DFT results

compound; symmetry; system; theory; remark; result
monoclinic C4H14F6N2O6P2U2; P2_1/c; -; r2SCAN+rVV10; -; "average QTAIM charge of N -1.13 e; average QTAIM charge of H 0.13 e; average QTAIM charge of U 2.85 e; average QTAIM charge of C 0.27 e; average QTAIM charge of P 3.67 e; average QTAIM charge of O -1.51 e"
orthorhombic BiCr2WO8; Cmmm; -; r2SCAN+U; -; formation energy -1.96 eV per atom
TiRu5Si4; R-3m; -; r2SCAN; -; "D_calc 8.70 g/cm³; cohesive energy 6.25 eV per atom; density of states at the Fermi energy 0.079 per eV per atom"
GeSi7; P1; -; r2SCAN; -; "D_calc 2.73 g/cm³; formation energy ΔE_cp relative to the most competing phases 3 meV/atom; cohesive energy 4.57 eV per atom"
cubic ReFe2In; Fm-3m; -; LDA; -; θ_D from elastic constants 238.3 K
rhombohedral Cu3TaTe3Se; R3m; -; HSE06+SOC; -; undoped electrical conductivity over relaxation time at 900 K 0.00039 ×10¹⁸ per Ω m s
tetragonal Ca2Cu3AuAs4; P-4m2; -; r2SCAN; -; "reflectance at 450 nm 41 %; reflectance at 550 nm 40 %; reflectance at 633 nm 41 %; reflectance at 650 nm 41 %"
tetragonal CaAg2ZrF8; I-4; -; r2SCAN; -; D_calc 4.93 g/cm³
Ca2Fe12P7; Pm; -; r2SCAN; -; "per-atom electron population of the occupied Fe(3d) states 6.8; band center ε_3d − E_F of occupied Fe states -2.88 eV; per-atom electron population of the occupied P(3p) states 4.1; band center ε_3p − E_F of occupied P states -4.99 eV"
TlO4Br; Pnma; (001) surface, 3.8 Å film; r2SCAN; -; calculated minimum direct band gap 4.130 eV
monoclinic LiHgBr3; C2/m; ε_biax = +0.5% in the (001) plane; rVV10; -; mean atomic volume 29.4 Å³/atom
Tm4O4(BO3)Cl; P21/c; Eu on Tm's site, site 4e at 0.32 0.61 0.78; HSE06; 4f levels left out; "trap level E_t − E_v (1+/0) 0.25 eV; trap depth E_c − E_t (1+/0) 6.28 eV; trap level E_t − E_v (0/1-) 3.85 eV; trap depth E_c − E_t (0/1-) 2.68 eV; trap level E_t − E_v (1-/2-) 6.20 eV; trap depth E_c − E_t (1-/2-) 0.34 eV"
gallium(II) selenide; -; 2D form; BLYP; -; valence band maximum below the vacuum level 5.56 eV
monoclinic Th2Cu7Al3; P2/m; (10-2) facet; r2SCAN; -; γ_surf 1.66 J m-2
tetragonal BiCrSnO6; P4_2nm; -; r2SCAN+U; -; "mean on-site interatomic force constant (IFC) for Bi 449 N/m; mean on-site interatomic force constant (IFC) for Cr 325 N/m; mean on-site interatomic force constant (IFC) for Sn 398 N/m; mean on-site interatomic force constant (IFC) for O 218 N/m"
trigonal BaMnRuO6; P312; -; r2SCAN+SOC; -; μ_orb of Ru (spins ∥ [120]) -0.047 μ_B
hexagonal Ti3Ir2Ga3; P-62m; -; r2SCAN; -; "dimensionless electron–phonon coupling (EPC) strength λ 0.31; share of the total EPC constant due to the three lowest-frequency phonon branches 28 %; superconducting transition temperature 0.00 K; T_c^aniso 0.00 K; Sommerfeld constant γ including the electron-phonon factor (1 + λ) 6.1 mJ/(K² mol of formula units); spin-summed Fermi-level DOS 0.24 per eV per atom"
tetragonal LaAgOTe; P4/nmm; O vacancy (V_O); r2SCAN with HSE06 band edges; further charges may be stable; "number of unpaired electrons in the +2 charge state 0.00; number of unpaired electrons in the +1 charge state 1; number of unpaired electrons in the 0 charge state 0.00"
rhombohedral Ag3CuF8; R-3m; at a temperature of 300 K; r2SCAN; "metallic, and in good metals electrons carry most of the heat; the lattice part leaves out scattering by electrons, so may be too high"; "intragranular κ_lat along the a axis (grain size 100 nm) 2.0 W m⁻¹ K⁻¹; b-axis lattice thermal conductivity of a single 100 nm grain 2.0 W m⁻¹ K⁻¹; c-axis lattice thermal conductivity of a single 100 nm grain 2.7 W m⁻¹ K⁻¹"
tetragonal La2Pd3Al4Sn; P-4m2; -; r2SCAN; -; "hyperbolic bandwidth 0.00 eV; mean imaginary dielectric constant ε₂ due to interband transitions at wavelengths of 800 to 2500 nm 34"
triclinic MgAl2Te3Se; P1; -; r2SCAN+rVV10; -; "electron density-of-states effective mass 0.48 m_0; conduction-band effective DOS at 300 K 8.3e+18 cm⁻³; splitting between the lowest and second-lowest conduction bands 0.33 eV; hole eff. mass 1.1 m_0; hole DOS effective mass 4.8 m_0; N_v at 300 K 2.7e+20 cm⁻³"
orthorhombic nickel orthoarsenate; Cmce; -; r2SCAN+U and HSE06; -; "vibrational frequency with the highest IR intensity 784 cm-1; highest infrared intensity among the vibrational modes 1221 km/mol; sum of IR intensities 7325 km/mol; highest polar longitudinal optical phonon frequency 901 cm-1"
orthorhombic ordered CuGa0.5Al0.5O2; Pmma; neutral Cu-on-Ga antisite (Cu_Ga), 32-atom host supercell; PBEsol+DMFT; -; "long-time d-shell moment in the paramagnet (maximum over sites) 0.844 μ_B; largest equal-time local magnetic moment of any d shell 0.940 μ_B"
CaZnO2; P4/mmm; -; LDA; doubtful: the cell and its end members may not have kept one structure; excess enthalpy over a mechanical mixture of Fm-3m CaO and Fm-3m ZnO 115.0 meV/atom
orthorhombic ErSCl; Pmmn; -; r2SCAN and r2SCAN+rVV10; -; highest polar longitudinal optical phonon frequency 358 cm-1
antiperovskite Sc3PbB; -; -; r2SCAN; -; "per-atom electron population of the occupied B(2p) states 2.9; band center ε_2p − E_F of occupied B states -1.55 eV"
cubic Sm3Au3Bi4; I-43d; H interstitial defect (H_i); r2SCAN+rVV10 with HSE06 band edges; 4f levels left out; "trap level E_t − E_v (1+/0) 0.68 eV; trap depth E_c − E_t (1+/0) 0.09 eV"
cubic double perovskite Sr2CrSbO6; -; -; r2SCAN+SOC; -; "Cr orbital moment for magnetization along the c axis -0.032 μ_B; orbital moment of Cr for a-axis magnetisation -0.032 μ_B"
rhombohedral Ga3BP4; R3m; -; PBEsol; -; "min. optical phonon freq. at Γ (imag. as negative) 68.13 cm-1; directionally averaged lattice thermal conductivity κ_L at 300 K 24.93 W m⁻¹ K⁻¹; lattice contribution to the thermal conductivity normal to the c axis at 300 K 25.74 W m⁻¹ K⁻¹; lattice thermal conductivity κ_L along c at 300 K 23.32 W m⁻¹ K⁻¹; isotropic average of the lattice thermal conductivity tensor at 300 K in the absence of isotopic disorder 26.10 W m⁻¹ K⁻¹"
rhombohedral LaRh2Ir; R-3m; Ir-193 Moessbauer spectrometry; r2SCAN; -; ⟨δ⟩ relative to Ir metal 1.02 mm/s
orthorhombic Rb2NiSb2; Cmcm; -; r2SCAN+rVV10; -; formation energy -0.42 eV per atom
Ti4ZnC3; P63/mmc; -; r2SCAN; -; "minimum titanium–carbon bond distance d_min 2.07 Å; minimum titanium–zinc bond distance d_min 2.87 Å"